DFT results

Crystal & Space group & Method & Shear modulus [GPa] & Young's modulus [GPa] & Poisson ratio & Density [g/cm³] & Hydrostatic bulk modulus [GPa] & Universal anisotropy index \\
\hline
SrCo₂B₂ & I4/mmm & DFT-r2SCAN & 75.3 & 184 & 0.22 & 5.53 & 105 & 1.1 \\
Y₂ScCBi & P4/mmm & DFT-r2SCAN & 55.7 & 137 & 0.23 & 6.63 & 84.4 & 0.14 \\